Computed values

crystal	symmetry	case	functional	result	experiment
ε-TeI4	-	-	vdW-DF3-opt2	unit-cell edge length a 16.762 Å; unit-cell edge length c 11.662 Å	a = 16.12, c = 11.2 Å (tetragonal, X-ray diffraction)
triclinic AuAsS4	P-1	substitutional Bi on the S site (site 1 of 4), 1 out of 24	r2SCAN+D3(BJ)	unit-cell edge length a 5.798 Å; b-axis length 6.940 Å; unit-cell edge length c 8.203 Å; mean dopant-site bond length (CN = 2) 2.802 Å; atomic volume change ΔΩ/Ω_0 -1.054 %	-
orthorhombic LiSb3O4Br2	Amm2	under biaxial strain of -2% in the (100) plane	HSE06	unit-cell edge length a 5.351 Å; b-axis length 5.230 Å; unit-cell edge length c 12.13 Å; crystal density 5.830 g/cm³; ⟨d_NN⟩ 2.325 Å; shortest bond length from Br to its first coordination sphere 3.223 Å	-
D019 InTi3	-	-	r2SCAN	unit-cell edge length a 5.903 Å; unit-cell edge length c 4.775 Å	a = 5.89 Å (D0_19 (Ni3Sn type), 298 K, X-ray diffraction)